Simulation summary

When the N_S–S_N double antisite in cubic Zn$_4$P$_6$N$_{12}$S in I-43m, cubic (charge: 0) is calculated with r²SCAN, the site-exchange energy for two neighboring atoms is 4.97 eV.
We ran r²SCAN on Nb and Ru on each other's sites in L12 NbRu3 in Pm-3m (charge: 0) and found that its site-exchange energy for two neighboring atoms is 1.04 eV.
When Ru and Te on each other's sites in marcasite-type RuTe2 in Pnnm (charge: 0) is calculated with r²SCAN, the site-exchange energy for two neighboring atoms is 4.94 eV.
We ran r²SCAN on the Ge_Si–Si_Ge double antisite in tetragonal Zn$_2$GeSiP$_4$ in I-4, tetragonal (charge: 0) and found that its site-exchange energy for two neighboring atoms is 0.02 eV.
We ran r²SCAN on the Ba_Cr–Cr_Ba double antisite in orthorhombic Ba$_3$CrO$_6$ in Cmc2$_1$, orthorhombic (charge: 0) (remark: ends as another defect, in which an exchanged atom lies far from the site that it was given) and found that its site-exchange energy for two neighboring atoms is 4.03 eV.
When Pd and V on each other's sites in D022 VPd3 in I4/mmm (charge: 0) is calculated with r²SCAN, the site-exchange energy for two neighboring atoms is 0.50 eV.
When Ge and Sr on each other's sites in pseudowollastonite-type SrGeO3 in C2/c (charge: 0) is calculated with r²SCAN (remark: ends as another defect, in which an exchanged atom lies far from the site that it was given), the site-exchange energy for two neighboring atoms is 4.63 eV.
When Mg and Mn on each other's sites in Mg3MnTe4 in P-4m2 (charge: 0) is calculated with r2SCAN+rVV10, the site-exchange energy for two neighboring atoms is 0.04 eV.
We ran r²SCAN on the Cu_Ir–Ir_Cu double antisite in rhombohedral Ir$_2$CuAl$_4$ in R-3m, rhombohedral (charge: 0) and found that its site-exchange energy for two neighboring atoms is 0.35 eV.
When the Hf_Zr–Zr_Hf double antisite in hafnium zirconate in P2$_1$, monoclinic (charge: 0) is calculated with r²SCAN, the site-exchange energy for two neighboring atoms is 0.00 eV.
When the Bi_Sr–Sr_Bi double antisite in Aurivillius-phase strontium bismuth tantalum oxide in Cmc2$_1$, orthorhombic (charge: 0) is calculated with r²SCAN, the site-exchange energy for two neighboring atoms is 0.82 eV.
We ran r²SCAN on Ge and Pt on each other's sites in SrPtGe in P213 (charge: 0) and found that its site-exchange energy for two neighboring atoms is 2.00 eV.
When a single Ti ↔ V site swap in orthorhombic Ti$_3$VN$_4$ in Cmmm, orthorhombic (charge: 0) is calculated with r²SCAN, the site-exchange energy for two neighboring atoms is 0.06 eV.
When Bi and Si on each other's sites in Bi4Si3O12 in I-43d (charge: 0) is calculated with r²SCAN, the site-exchange energy for two neighboring atoms is 2.97 eV.
We ran r²SCAN on Al and Mn on each other's sites in τ-MnAl in P4/mmm (charge: 0) and found that its site-exchange energy for two neighboring atoms is 1.11 eV.
We ran r²SCAN on the Al_Ga–Ga_Al double antisite in trigonal Cu$_2$GaAlO$_4$ in P-3m1, trigonal (charge: 0) and found that its site-exchange energy for two neighboring atoms is -0.09 eV.